| compound | symmetry | method | magnon band width W_mag (fit to spin configurations) [meV] | θCW (fit to energies of magnetic configurations) [K] | mean-field estimate of the Curie point from Jij fitted to spin-configuration energies [K] | spin wave stiffness coefficient from exchange constants fitted to spin configurations [meV Å²] |
|---|---|---|---|---|---|---|
| KCrF6 | R-3, No. 148 | r²SCAN+U fit to orders | 2 | 2 | 2.0 | 4 |